crystal & space group & theory & result \\
\hline
HfNi6Ga & P4/mmm, No. 123 & r²SCAN+SOC & conventional cell volume 94.35 Å³; number of atoms in the cell 8 \\
LiZn2AlSe4 & I-4 & DFT (LDA) & conventional cell volume (16 atoms) 346.4 Å³; volume per atom 21.65 Å³ \\
PbZnTe2 & R-3m, No. 166 & DFT-PBEsol & conventional cell volume (hexagonal axes, Z = 3) 339.4 Å³ \\
ZnCd2F2Br4 & P4/mmm, No. 123 & DFT-r2SCAN & conventional cell volume 497.1 Å³; number of formula units Z 2 \\